Within vdW-DF2, Sc₄TaP₃N₂ (Imm2) is found to have an energy of formation of -1.28 eV per atom.

V4Cr3Rh (P4/mmm) was studied in r²SCAN, where its unscreened plasma energy of free electrons equals 3.96 eV, its lowest plasmon equals 10.28 eV, its sunlight absorbed by an opaque piece equals 39 %, its daylight through a 10 nm film equals 14 %, its width of hyperbolic range equals 0.00 eV and its mean interband ε2 from 800 to 2500 nm equals 43.

Within r²SCAN, FeGe (P4/mmm) is found to have an energy of formation of 0.27 eV per atom.

HfZrTiNi₃PdAs₄ (Pm) was studied in r²SCAN, where its quadrupole coupling size (Zr) equals 22.6 MHz, its highest NQR line (Zr) equals 6.02 MHz, its field gradient Vzz (Ti) equals -1.34 ×10²¹ V/m², its field gradient's asymmetry (Ti) equals 0.82, its quadrupole coupling size (Ti) equals 8.00 MHz and its highest NQR line (Ti) equals 1.59 MHz.

C₉H₉N₃O₂ (P-1) was studied in r2SCAN+rVV10 shifted to the HSE06 gap, where its calculated onset above band gap equals 0.05 eV, its onset of direct absorption at 10 per μm equals 2.63 eV, its direct absorption at 589 nm equals 0.00 per μm and its efficiency of an ideal solar cell 0.5 μm thick by direct absorption equals 13.3 %.

CaPaMo2O8 (I-4) was studied in r2SCAN+U, where its net spin moment (with spin-orbit coupling) equals 2.99 μB per formula unit.

Within r²SCAN, Nb₄WRh (P2/m) is found to have a bulk modulus of 216 GPa.

Within r²SCAN, MgCdHgSe₃ (P-4m2) is found to have a lowest optical phonon at the zone centre (negative if imaginary) of 19.87 cm⁻¹, a mean lattice thermal conductivity at 300 K of 1.273 W/(m K), a lattice thermal conductivity across the c axis at 300 K of 1.590 W/(m K), a lattice thermal conductivity along the c axis at 300 K of 0.640 W/(m K) and a mean lattice thermal conductivity at 300 K with a single isotope of each element of 1.290 W/(m K).

BaPtAuAl₅ (Imm2) was studied in r²SCAN, where its interband ε2 (0.5 eV) equals 23, its interband ε2 (0.75 eV) equals 31, its interband ε2 (1 eV) equals 28, its interband ε2 (1.25 eV) equals 24, its interband ε2 (1.5 eV) equals 20 and its interband ε2 (2 eV) equals 20.

Li₃NbO₄ (110) deposited on Pb₂O₃ (10-1) was studied in r2SCAN+rVV10, where its work of separation equals 0.716 J/m², its shortest distance across equals 1.80 Å and its interface dipole equals -0.644 eV.

Y2Ni3Rh (R-3m) was studied in r²SCAN, where its interband ε2 (3 eV) equals 14 and its interband ε2 (5 eV) equals 7.8.

Ta₂PdSe₂S₄ (C2/m) was studied in r2SCAN+rVV10, where its layer thickness between outermost nuclei equals 3.52 Å, its layer spacing in the crystal equals 5.97 Å and its shortest contact between layers equals 3.50 Å.

Within r²SCAN, B-vanadia (C2/c) is found to have a mean linear thermal expansion (1000 K) of 9.9 ppm/K.

MgVN₂ (P6₃/mmc) (at the lattice parameters of MgMoN₂) was studied in AM05, where its density of states within about 0.2 eV of the Fermi level equals 0.427 states/eV per atom, its spin polarisation near the Fermi level equals -35.96 % and its largest spin moment on one atom equals 0.585 μB.

Within AMSET without the carriers' screening of phonons (r2SCAN's bands fitted to HSE06's, with spin-orbit coupling), Sc₃InTe₆ (R3) (temperature: 900, bands: hse06, carriers: holes, doping: 19) is found to have a mobility of holes at 900 K by AMSET of 23 cm²/(V s), a mobility of holes at 900 K by AMSET along the second-best axis of 19 cm²/(V s), a share of polar phonons in the pure crystal's scattering of holes at 900 K of 97 %, a rate at which polar phonons scatter holes in the pure crystal at 900 K of 156.8 per ps, a mobility with 10¹⁹ holes per cm³ at 900 K by AMSET of 22 cm²/(V s) and a conductivity with 10¹⁹ holes per cm³ at 900 K by AMSET of 53 S/cm.

Within HSE, Li₂Mg₅Ga₄Te₁₂ (I-4) is found to have a calculated least direct gap of 2.38 eV and a calculated band gap with spin-orbit coupling of 2.09 eV.

Within HSE, Ti₂IBrCl₂ (Pmn2₁) is found to have a calculated band gap of 2.58 eV.

Within r²SCAN, K₃SiF₇ (P4/mbm) is found to have a static permittivity of 7.5.

Ti₅ZnSn₃ (P6₃/mcm) was studied in r²SCAN, where its mean Bader basin volume (Ti) equals 12.3 Å³, its mean Bader basin volume (Zn) equals 17.9 Å³ and its mean Bader basin volume (Sn) equals 27.5 Å³.

Within r²SCAN, KSr5Ti4V2N12 (P4mm) is found to have a largest atomic moment of 0.42 μB, a magnetisation of 0.00 T, a size of the spin polarisation at Fermi level of 0.00 % and a lead of parallel spins over the best other order of -44 meV per magnetic atom.

In₄SbTe₃ (I4/mmm) was studied in r2SCAN+rVV10, where its states at the Fermi level equals 0.33 per eV per atom.

HfB₂ (0001) deposited on Mg₂V₂O₇ (001) was studied in r2SCAN+rVV10 (remark: this method failed a lab check: work of separation), where its work of separation equals 3.24 J/m².

Within r²SCAN, Sr₂Rh (Fm-3m) is found to have a colour CIELAB (L*) of 77, a colour CIELAB (a*) of 3, a colour CIELAB (b*) of 5 and a colour CIELAB (C*) of 6.

K₄Co(PO₄)₂ (C2/m) was studied in HSE, where its sizes of the largest moments within atomic spheres (Co) equals 2.65 μB.

Within DD-r2SCANH, yttrium sesquisulfide (P2₁/m) is found to have a calculated band gap of 2.82 eV. In experiments on Y2S3 (monoclinic, P21/m), the band gap is 2.58 eV.

Within r2SCAN+rVV10, C₁₅H₁₃ClN₄O₄ (P-1) is found to have an energy above hull of 461 meV/atom, a cohesive energy of 4.85 eV/atom and a density of 1.57 g/cm³.

Within r²SCAN, VRuPd (Cmc2₁) is found to have a reflectance (450 nm) of 63 %, a reflectance (550 nm) of 63 %, a reflectance (633 nm) of 65 % and a reflectance (650 nm) of 65 %.

CaZn₄Si₃ (P4/mmm) was studied in r2SCAN+SOC, where its density of states within about 0.2 eV of the Fermi level equals 0.183 states/eV per atom.

NbNiCuZn (P4mm) was studied in r²SCAN, where its absorption of a small sphere in water (400 to 700 nm) equals 17 μm²/μm³ and its absorption of a small sphere in water (700 to 1350 nm) equals 4.5 μm²/μm³.

FrLa(SeO4)2 (P-3) was studied in r²SCAN, where its mean Bader basin volume (Fr) equals 42.7 Å³, its mean Bader basin volume (La) equals 19.6 Å³, its mean Bader basin volume (Se) equals 8.6 Å³ and its mean Bader basin volume (O) equals 19.4 Å³.

Within HSE, Cs₃TlNp₂O₉ (P-3m1) is found to have a calculated least direct gap of 2.22 eV, a calculated band gap with spin-orbit coupling of 1.84 eV and a calculated least direct gap with spin-orbit coupling of 1.84 eV.

lithium hydroxide (P4/nmm) was studied in SCAN, where its lattice constant a equals 3.503 Å and its lattice constant c equals 4.236 Å. In the lab, it shows a = 3.56 Å (PbO type).